DFT results

vdW-DF2 run on MgCdNi4Ga2 (Cmmm), on the lattice of MgCdPt4Ga2 finished: density of states within about 0.2 eV of the Fermi level = 0.702 states/eV per atom
mBEEF run on TiTe2 (titanium(IV) telluride) (R-3m, #166), sheet, 1 layer thick finished: density of states within about 0.2 eV of the Fermi level = 0.411 states/eV per atom
HSE06 hybrid DFT run on B3N2Sb (P3m1, #156) finished: density of states within about 0.2 eV of the Fermi level = 0.122 states/eV per atom
HSE06 hybrid DFT run on Ti (P6/mmm), +1.5% uniaxial strain along [0001] finished: density of states within about 0.2 eV of the Fermi level = 0.472 states/eV per atom, mean Fermi velocity = 2.285 10⁵ m/s, energy relative to the unstrained cell = 3.737 meV/atom, uniaxial stress, positive in tension = 4.207 GPa